Calculated properties

SnAg3Pt4 (I4/mmm, No. 139) | MACE-MPA-0 (machine-learned potential) | volume 16.9 Å³/atom
Ge3As2Te6 (R3m) | r2SCAN+rVV10 | plasmonic quality −ε1/ε2 at 633 nm 0.33 | sunlight absorbed by an opaque piece 30 % | daylight through a 10 nm film 9 % | width of hyperbolic range 0.00 eV | mean interband ε2 from 800 to 2500 nm 53